Calculated properties

formula & symmetry & functional & heat capacity at constant pressure at 300 K by a learned potential [J/(mol K)] \\
\hline
NaPdIn4 & Pmma & a learned potential, quasi-harmonic to first order, at constant pressure, on a structure that the potential relaxed and DFT didn't & 152.4 \\
NaPd$_3$TlS$_2$ & R$\bar{3}$m, rhombohedral & PET-OMAD, quasi-harmonic to first order, at constant pressure (on a structure that the potential relaxed and DFT didn't) & 166.6 \\
Li$_4$MoO$_5$ & P$\bar{1}$, triclinic & a learned potential, quasi-harmonic to first order, at constant pressure, on a structure that the potential relaxed and DFT didn't & 192 \\
NaAlS2 & R-3m & a learned potential, quasi-harmonic to first order, at constant pressure, on a structure that the potential relaxed and DFT didn't & 90.4 \\